First-principles data

Task: estimate the r2SCAN+rVV10 result for HgCs2AsI6 (Fm-3m, cubic).
Answer: unit cell volume (40 atoms) 1648 Å³